Q: What does r²SCAN give for AuCuMg3Y3Zn (P-6)?
A: The interband ε2 (0.5 eV) is 69, the interband ε2 (0.75 eV) is 46, the interband ε2 (1 eV) is 30, the interband ε2 (1.25 eV) is 25, the interband ε2 (1.5 eV) is 24 and the interband ε2 (2 eV) is 17.

Q: What does r²SCAN+rVV10 give for AuCl5 (Cmcm)?
A: The electron density of states mass is 1.6 m_e, the effective density of conduction states at 300 K is 4.9e+19 per cm³, the distance to the next conduction band is 0.29 eV, the hole mass is 2.1 m_e, the hole density of states mass is 3.4 m_e and the effective density of valence states at 300 K is 1.6e+20 per cm³.

Q: What does r²SCAN with HSE06 band edges give for a nitrogen-for-oxygen substitution in AlBaNbO5 (C2/c) (on the 4e position, fractional coordinates 0, 0.06, 0.25)?
A: The zero phonon line (electron capture at charge 0) is 2.85 eV.

Task: estimate the HSE result for AlBGa4N6 (R3) (at a pressure of 2 GPa).
Answer: lowest optical phonon at the zone centre (negative if imaginary) 167.1 cm⁻¹